DFT results

* MgBeGe2As4 [I-4]: r2SCAN cell volume V (Z = 2) 355.1 Å³
* NbV3O10 [P-4m2]: r2SCAN+rVV10 unit-cell volume (Z = 1) 179.5 Å³, volume per atom 12.82 Å³
* Sm2Mg3In [R-3m]: r2SCAN unit cell volume (hexagonal axes, Z = 3) 464.9 Å³
* Y12Co35AuB24 [Cmmm]: r2SCAN conventional cell volume 1567 Å³, number of atoms in the cell 144
* NbSbS3 [Pnma]: optB86b-vdW unit cell volume 417.0 Å³, number of formula units Z 4
* Sc2Pd2LiAu [Amm2]: HSE12s conventional cell volume 208.6 Å³, number of atoms in the cell 12, volume per atom 17.38 Å³
* Ni2CuAgC8N8 [Amm2]: r2SCAN+rVV10 cell volume 607.6 Å³, number of atoms in the cell 40, volume per atom 15.19 Å³
* NaLiBiSbSe4 [P2/m]: r2SCAN+rVV10 cell volume 196.9 Å³, number of atoms in the cell 8
* WPt3Cu2 [P4/mmm]: r2SCAN unit cell volume 84.42 Å³, number of atoms in the cell 6
* InAlNSb [P3m1]: WC volume of the unit cell (Z = 1) 87.13 Å³
* LiCaAlF6 [P312]: PET-MAD-S 1.6 (machine-learned potential) volume of the conventional unit cell 104.2 Å³, number of atoms in the cell 9, volume per atom 11.58 Å³
* WTaAl2 [Cmmm]: BEEF-vdW conventional cell volume (Z = 2) 129.2 Å³
* Mg4CdO5 [Immm]: PBEsol unit-cell volume 203.9 Å³, number of formula units Z 2
* α-GeTe [R3m]: HSE06 cell volume (hexagonal axes, 6 atoms) 165.5 Å³
* ZrTa3C4 [P21/m]: r2SCAN unit-cell volume 184.5 Å³, number of formula units Z 2
* Ca4PAsI2 [C2/m]: PET-OMat-S (machine-learned potential) conventional cell volume 492.1 Å³, number of formula units Z 2, volume per atom 30.76 Å³